Crystal; Space group; System; Method; Remark; Result
amorphous Ni76Mo14N10; -; -; r2SCAN meta-GGA; "a learned potential made the glass; some cells are partly ordered"; mass density (ρ) 8.92 g/cc
In3GaP4; P-43m; interstitial In; HSE06 hybrid DFT; further charges may be stable; "charge-state transition level (+/0) referenced to the VBM 1.57 eV; charge-state transition level (+/0) under the CBM 0.00 eV"
C4H8CuN2O6; P21/c; -; r²SCAN+U+rVV10; -; "E_above_hull 151 meV atom⁻¹; calculated density 1.88 g/cc"
FePt2Zn; P4/mmm; +2.4% biaxial strain in the (001) plane, other dimensions held; DFT (PBEsol); doubtful; "magnetocrystalline anisotropy energy (MAE, easy axis positive) -0.091 meV atom⁻¹; magnetocrystalline anisotropy energy density (positive for an easy axis) -1.008 MJ/m³"
Pt3Cd; Pm-3m; +1.6% biaxial strain in the (001) plane, other dimensions held; WC; -; "density of electronic states g(E) within roughly 0.2 eV on either side of the Fermi level 0.967 states/eV per atom; average Fermi velocity 4.121 10⁵ m/s"
Si3 Ti2 Zr3; P63/mcm; -; PBEsol+DMFT at 600 K with a fixed double counting, paramagnetic; -; "band gap of the paramagnetic state from DMFT 0.0 eV; effective mass enhancement from dynamical mean-field theory 1.15; DMFT Sommerfeld coefficient per mole of formula units 10.4 mJ/(mol K²); largest equal-time local moment ⟨m_z²⟩^(1/2) from dynamical mean-field theory (DMFT) 1.63 μB; max. long-lived local moment m_z (DMFT, PM phase) 0.20 μB"
MoTeS/WSSe heterobilayer; -; -; r²SCAN+rVV10 with HSE06 band edges; this method failed a lab check: barrier for holes; VBM of the bottom layer relative to the top layer 0.950 eV
Ca(OH)F; Pmn21; -; r2SCAN meta-GGA; -; "zz component of the F electric-field-gradient tensor in its principal axis system -0.46 ×10²¹ V/m²; fluorine electric field gradient (EFG) asymmetry parameter 0.54"